Pr12AlGe8Si3 in Amm2, (001) face by DFT-r2SCAN (remark: on the second side of (001)) => N2 dissociation barrier starting from the gas-phase molecule at the r2SCAN level 0.00 eV